Q: What does DFT-r2SCAN give for IrNi2Ta2 (P4/mbm, #127)?
A: The absolute value of eQV_zz/h at the tantalum nucleus is 386 MHz, the electric field gradient V_zz at Ni is 7.73 ×10²¹ V/m² and the nickel electric field gradient (EFG) asymmetry parameter is 0.18.